crystal; space group; functional; calculated energy band gap [eV]
rubidium copper americium sulfide RbCuAm2S4; Cmcm, orthorhombic; r²SCAN; 0.00